Simulation summary

At the HSE06 fit to orders level, NiGa₂O₄ (Imma) (transition: Néel) shows a Curie–Weiss temperature ΘCW from a spin-model fit to HSE06 energies of magnetic orders of -9 K.